First-principles data

Task: estimate the r²SCAN+rVV10 result for YBi2O4Br (P4/mmm).
Answer: density 7.90 g/cm³, energy above competing phases -83 meV/atom and cohesive energy 5.02 eV/atom

Task: estimate the DFT-r2SCAN result for Na3PO4 (Pmn21).
Answer: density 2.51 g/cm³, energy above competing phases 13 meV/atom and cohesive energy 4.60 eV/atom
Experimentally, Na3PO4 (P-421c) has a cohesive energy of 4.6 eV per atom (298 K).

Task: estimate the DFT-r2SCAN result for L21 AlCu$_{2}$Sc.
Answer: density 5.67 g/cm³, energy above competing phases -18 meV/atom, cohesive energy 4.29 eV/atom and states at Fermi level 0.36 per eV per atom

Task: estimate the DFT-PBE result for Ti$_{2}$ZrSc$_{4}$O$_{12}$ (R-3, rhombohedral).
Answer: density 4.261 g/cm³, mean distance to the nearest neighbour 2.012 Å, lattice constant a 5.247 Å, lattice constant c 27.40 Å, mean distance from Ti to its 6 nearest neighbours 1.995 Å and mean distance from Zr to its 6 nearest neighbours 2.116 Å

Task: estimate the r²SCAN+rVV10 result for Au2S (Pn-3m).
Answer: density 9.78 g/cm³, energy above competing phases 23 meV/atom and cohesive energy 3.60 eV/atom
In experiments on it, the density is 11 g/cm³ (cubic, 298 K).

Q: What does DFT-r2SCAN give for TaPtGa (F-43m)?
A: The density is 13.58 g/cm³, the energy above competing phases is -92 meV/atom and the cohesive energy is 6.18 eV/atom.

Q: What does r²SCAN+rVV10 give for Hf$_{2}$CdBaSe$_{6}$ (P-31m, trigonal)?
A: The density is 6.09 g/cm³ and the cohesive energy is 4.83 eV/atom.

Task: estimate the DFT-r2SCAN result for AgBa$_{2}$ (Fm-3m, cubic).
Answer: density 4.75 g/cm³, energy above competing phases 63 meV/atom, cohesive energy 2.43 eV/atom and states at Fermi level 1.30 per eV per atom